According to r2SCAN, Cd4Pd13Pr6 [Im-3m] (remark: 4f levels left out) has a theoretical band gap of 0.0 eV.

According to HSE06, Rb2CuVTe2Se2 [Fdd2] has a theoretical band gap of 1.4 eV.

At the r2SCAN level, TaHfN [C2/m] shows a theoretical band gap of 0.0 eV.

According to r2SCAN, Ga2SiO3 [P-31m] has a theoretical band gap of 0.0 eV.

According to HSE06, Ra2Cu3O4Cl2 [I4/mmm] has a theoretical band gap of 1.8 eV.

At the r2SCAN level, InZn2Hf3 [P4/mmm] (+1% axial strain along [001] at fixed cross-section) shows a theoretical band gap of 0.0 eV.

According to HSE06, Sn7S2Se2Te3 [R-3m] (on the lattice of Pb7S2Se2Te3) has a theoretical band gap of 0.2 eV.

At the G0W0 with spin-orbit coupling level, InRbP [C2/m] shows a theoretical band gap of 1.3 eV.

According to rVV10, alpha-CF4 [C2/c] (at 4 GPa) has a theoretical band gap of 9.5 eV.

At the r2SCAN+U level, FeLaBaO4 [I4mm] shows a theoretical band gap of 2.6 eV.

According to r2SCAN, C14 Laves phase BaNa2 has a theoretical band gap of 0.0 eV.

At the HSE06 level, ordered La3SiTe1.5Se0.5 [C2/m] shows a theoretical band gap of 0.0 eV.